Crystal; Symmetry; System; Functional; Result
Rb2LaBiTe2S2; P2/m, No. 10; -; r2SCAN; "crystal density 4.877 g/cm^3; mean nearest-neighbor separation 3.118 Å; lattice parameter along the a axis 7.751 Å; lattice parameter b 4.449 Å; cell length c 8.720 Å; β angle of the conventional unit cell 108.4 °"
Sr3ZnSn2; Pnma, No. 62; -; r2SCAN; "mean Sr Bader volume 23.5 Å^3; mean Zn Bader volume 26.3 Å^3; mean Sn Bader volume 53.4 Å^3"
SrLaMgRuO6; Pc, No. 7; at T = 300 K; r2SCAN; "lattice thermal conductivity 3.5 W/(m·K); kL (no isotope scattering) 3.5 W/(m·K); phonon thermal conductivity for a grain size of 100 nm 2.3 W/(m·K); lattice thermal diffusivity 1.3 mm²/s; CV per unit volume 2.68 MJ/(m³ K); heat-capacity-weighted relative anharmonic linewidth (% of phonon frequency) 2.6"
CrPb2; P6_222, No. 180; -; PBEsol; magnetic moment per atom 1.35 μ_B/atom
Sr2CuO2Br2; I4/mmm, No. 139; at T = 300 K; r²SCAN+rVV10; "phonon frequency below which 50% of the heat is carried 68 cm-1; phonon frequency below which 90% of the heat is carried 213 cm-1"
W4Mo2C3Si3; P3m1; -; PET-MAD-S 1.6 (machine-learned potential); lowest Γ-point phonon frequency excluding acoustic modes (imaginary reported as negative) 58.81 cm-1
CoPd; Pmma, No. 51; -; r2SCAN; "unsigned quadrupole coupling constant (QCC) of Pd 8.68 MHz; highest Pd NQR frequency 2.40 MHz"
Fe3IrSi4; R3, No. 146; -; PBEsol+DMFT; "maximum dynamically screened moment of a d shell in the paramagnetic state 0.449 μ_B; instantaneous d-shell moment (maximum over sites) 1.646 μ_B; quasiparticle mass enhancement 1.646"